Simulation summary

CHGNet 0.3.0 (machine-learned potential) predicts that cubic CoMn₂Ge (F4̄3m, cubic) has a volume of the conventional unit cell (16 atoms) of 189.6 Å³.